Simulation summary

θ-Al2O3 [C2/m] | rigid-ion Morse (force field) | unit cell volume 178.7 Å³ | number of formula units Z 4
Ga6P5As [C222] | DFT-PBEsol | unit-cell volume 491.4 Å³ | number of formula units Z 2
Hf3TiNi2Si4 [Amm2, No. 38] | HISS | unit cell volume 298.4 Å³ | number of atoms in the cell 20
Pa5CN4 [Immm, No. 71] | DFT-r2SCAN | unit-cell volume 307.4 Å³ | number of formula units Z 2
HfCl4 [P2/c, No. 13] | rev-vdW-DF2 | unit cell volume 266.1 Å³ | number of formula units Z 2
Cs2TeS2 [Cmc21] | DFT-PBEsol | conventional cell volume 682.8 Å³ | number of atoms in the cell 20
Zr2Ni3Ge4 [Cmce, No. 64] | DFT-PBEsol | unit-cell volume (Z = 4) 519.8 Å³ | volume per atom 14.44 Å³
GaAlP2 [R3m, No. 160] | revPBE+D3(BJ) | volume of the conventional unit cell (hexagonal axes) 237.8 Å³ | number of formula units Z 3
WTaGeSi3 [Cm, No. 8] | SOGGA11 | unit-cell volume (12 atoms) 179.8 Å³
cubic SrTiO3 [Pm-3m] | BLYP | unit cell volume 62.96 Å³ | number of formula units Z 1 | volume per atom 12.59 Å³
K2Yb2BiAs [P4mm, No. 99] | r2SCAN+rVV10 | unit cell volume (6 atoms) 213.1 Å³
CoTeBr [Pmmn, No. 59] | r2SCAN+rVV10 | cell volume V 138.6 Å³ | number of formula units Z 2 | volume per atom 23.10 Å³